First-principles data

Ta2NiSe7 in C2/m, #12 by r²SCAN+rVV10 -> average volume per atom 21.6 Å³ per atom
Pt3ZnAl2 in P4/mmm, #123 by r2SCAN -> ρλ product along the least favorable axis 13.7 ×10⁻¹⁶ Ω m²